Formula	Space group	Theory	Remark	Result
ordered In0.5Ga0.5As0.25P0.75	C2, No. 5	DFT-LDA	-	enthalpy of mixing ΔH_mix from the I-42d end members InGaP2 and InGaAs2 2.899 meV atom⁻¹
Sr2Pt4Zn3In	P-4m2, No. 115	r2SCAN meta-GGA	-	worst-axis resistivity scaling figure of merit ρ_0 × λ 27.0 ×10⁻¹⁶ Ω m²
VFe5S8	Pm, No. 6	OFR2	-	DOS within ~0.4 eV of E_F 0.730 states/eV per atom
LaRu2 on Si(001)	-	r2SCAN with HSE06 band edges	this method failed its lab check	Schottky barrier to the conduction band 0.10 eV; Schottky barrier to the valence band 1.02 eV